First-principles data

orthorhombic Ni3VTe2Se2 (Cmm2) by r2SCAN meta-GGA -> bulk modulus 41 GPa
MgFeP4O12 (C2/c) by r²SCAN+U -> bulk modulus 69 GPa
KLiBe2P2 (P-3m1) by PET-OMAD-S+D3(BJ) (machine-learned potential) -> bulk modulus 56 GPa
monoclinic Co2V2O5(SeO3)2 (P2_1/m) by r²SCAN+U -> bulk modulus 63 GPa
HfTi3N5 (Cmcm) by DFT (PBEsol) -> bulk modulus 267 GPa
orthorhombic Lu3In5 (Cmmm), in the unit cell of Sc3In5 by MACE-MPA-0 (machine-learned potential) -> bulk modulus 77 GPa
CaMnCoSi2 (I-4m2) by r2SCAN meta-GGA -> bulk modulus 88 GPa
CaCdSi2N4 (I-4) by DFT (PBEsol) -> bulk modulus 160 GPa
rhombohedral CaBi2TiO6 (R3) by DFT (PBEsol) -> bulk modulus 93 GPa
tetragonal FePd2Cu (P4/mmm) by optPBE-vdW -> bulk modulus 152 GPa
monoclinic Zr4CTe5 (C2/m) by r²SCAN+rVV10 -> bulk modulus 58 GPa
cubic PtCo3Al4 (Im-3m) by MACE-MPA-0 (machine-learned potential) -> bulk modulus 190 GPa
monoclinic Sr4Mg3Pd2 (C2/m) by r2SCAN meta-GGA -> bulk modulus 25 GPa
monoclinic ordered Li0.5Na0.5BiSe2 (P2/m) by PET-MAD-S 1.6 (machine-learned potential) -> bulk modulus 36 GPa
triclinic AlSi2B4O5N4(OH) (P1) by r2SCAN meta-GGA -> bulk modulus 74 GPa
trigonal BaBiIO6 (P312) by r2SCAN meta-GGA -> bulk modulus 72 GPa
monoclinic Cu2ZnSiTeSe3 (Cm) by r2SCAN meta-GGA -> bulk modulus 67 GPa
orthorhombic CaSc2O4 (Pnma) by r2SCAN meta-GGA -> bulk modulus 158 GPa
NaBiCu2F8 (I422) by r²SCAN+U -> bulk modulus 69 GPa
triclinic SrV4O10 (P-1) by r²SCAN+U -> bulk modulus 100 GPa
monoclinic MgP4O11 (P2_1/c) by r2SCAN meta-GGA -> bulk modulus 46 GPa
Mn5Pd4Sn3 (I4/mmm) by r2SCAN meta-GGA -> bulk modulus 111 GPa
trigonal Ca5Ta4O15 (P-3c1) by r2SCAN meta-GGA -> bulk modulus 157 GPa
monoclinic Cd2As3I (C2/c) by r²SCAN+rVV10 -> bulk modulus 45 GPa